Simulation summary

Calculations on the (-111) face of C11H11NO5Zn in P-1, no. 2 (terminated by 3 H, with OH3 beneath, from the bulk band edges) with r2SCAN+rVV10 yield a surface electron affinity of 2.9 eV.
With r2SCAN, we obtain for Fe2TeS3 in Pm a single-crystal elastic constant C44 of 39.9 GPa, a single-crystal elastic constant C55 of 51.0 GPa, a single-crystal elastic constant C66 of 25.5 GPa, a single-crystal elastic constant C15 of 20.0 GPa, a single-crystal elastic constant C25 of -1.3 GPa and a single-crystal elastic constant C35 of 33.4 GPa.
With r2SCAN, we obtain for Ca2 O5 Te1 in C2/c, no. 15 (at 300 K) a median phonon MFP for thermal transport of 28 nm, a median speed of heat-carrying phonons of 3.7 km/s and a median phonon lifetime (heat-carrying modes) of 5.8 ps.
Calculations on half-Heusler ScAuPb with rSCAN (remark: doubtful: it includes the strain energy of another functional's geometry) yield an E_f of -0.7 eV atom⁻¹.
With LDA, we obtain for Ge2 Sc1 in Cmcm, no. 63 (compare: mixture) a V_LDA of 17.24 Å3/atom and an E_form calculated within the LDA of -0.680 eV atom⁻¹.
With r2SCAN+rVV10, we obtain for Fm-3m SrTe(100) on Cmce Ta3I7(001) an ideal work of separation of 0.192 J/m², a d_min (film–substrate) of 3.42 Å and a dipole-induced potential shift at the interface of 0.00759 eV.
Calculations on Au1 H2 Rb1 S2 in Pm, no. 6 with PBEsol yield a V/N of 21 Å3/atom.
With r2SCAN, we obtain for Al2 Au5 Pd5 in C2/m, no. 12 a ħω_p (intraband, unscreened) of 5.56 eV, a smallest eigenvalue of the unscreened plasma frequency tensor of 5.07 eV, a quasi-static Q_LSPR (−ε_1/ε_2) at 633 nm of 0.58, an α_s (opaque sample) of 32 %, a T_lum (film thickness 10 nm) of 32 % and a spectral width of the hyperbolic regime of 0.00 eV.